Simulation summary

crystal  symmetry  system  method  remark  result
ScTaGe  P4/nmm  -  r2SCAN  -  field gradient Vzz (Sc) -2.82 ×10²¹ V/m²; field gradient's asymmetry (Sc) 0.00; quadrupole coupling size (Sc) 15.0 MHz; highest NQR line (Sc) 3.22 MHz; field gradient Vzz (Ta) 7.82 ×10²¹ V/m²; field gradient's asymmetry (Ta) 0.00
Lu(OH)Se  P21/m  -  r2SCAN  -  shear modulus 32.3 GPa; Young's modulus 84.4 GPa; Poisson ratio 0.31; density 7.10 g/cm³; hydrostatic bulk modulus 71.2 GPa; universal anisotropy index 1.5
YMg2Ga9  P4/mmm  -  r2SCAN  -  nearest neighbours (Ga–Ga) 2.87 Å; nearest neighbours (Mg–Ga) 2.89 Å; nearest neighbours (Y–Ga) 2.95 Å
WAs2  C2/m  -  r2SCAN  -  reflectance (450 nm) 45 %; reflectance (550 nm) 45 %; reflectance (633 nm) 45 %; reflectance (650 nm) 45 %
Mg2InPN4  Pmn21  C on N's site, site 2a at 0 0.39 0.08, in equilibrium with the phases into which the crystal would decompose  r²SCAN with HSE06 band edges  -  formation energy with Fermi level in mid gap 3.55 eV
AgZn5C3  P3  -  r2SCAN  -  magnetic moment 0.00 μB/atom
Ca4CuO5  I4/m  -  LDA  -  magnetic moment 0.00 μB/atom
Y3ScP4  P2/c  -  r2SCAN  -  mean Bader charge (Y) 1.85 e; mean Bader charge (Sc) 1.75 e; mean Bader charge (P) -1.82 e
BaZrV2O8  P-3m1  n-type carriers  r²SCAN with spin–orbit coupling  -  Seebeck coefficient at 300 K (doping 1e+18 per cm³) -582 μV/K; Seebeck coefficient at 300 K (doping 1e+19 per cm³) -386 μV/K; Seebeck coefficient at 300 K (doping 1e+20 per cm³) -205 μV/K; Seebeck coefficient at 300 K (doping 1e+21 per cm³) -72 μV/K
LiAgPtF6  P-31c  -  r2SCAN  -  distance to the next valence band 0.00 eV
La4SnSe2S  Imma  -  r²SCAN+rVV10  -  volume 29.4 Å³/atom
I4/mcm BaTe2(101)/P2/c GdTaO4(001) heterointerface  -  -  r²SCAN+rVV10 with HSE06 band edges  4f levels left out  valence offset (film less substrate) 3.81 eV; conduction offset (film less substrate) -0.72 eV
3R-WS2  R3m  H_i defect, in the growth that favours it most  r²SCAN+rVV10 with HSE06 band edges  -  formation energy with Fermi level at valence band top (charge +1) 1.48 eV; formation energy with Fermi level at valence band top (charge 0) 2.59 eV; formation energy with Fermi level at valence band top (charge -1) 3.88 eV
ZnSiN2  I-42d  temperature: 300  r2SCAN  -  lattice thermal conductivity along c at 300 K by the Boltzmann equation in r2SCAN 57.88 W/(m K)
CdZn2S2Se  P63mc  V_Se⁰ defect, 48-atom cell, from the pure elements  PBEsol+D3(BJ)  doubtful: it includes the strain energy of another functional's geometry  formation energy 3.75 eV
Sr7CaPd2O12  R32  holes  HSE06 with spin–orbit coupling  -  Seebeck coefficient at 300 K (doping 1e+18 per cm³) 580 μV/K; Seebeck coefficient at 300 K (doping 1e+19 per cm³) 383 μV/K; Seebeck coefficient at 300 K (doping 1e+20 per cm³) 198 μV/K; Seebeck coefficient at 300 K (doping 1e+21 per cm³) 84 μV/K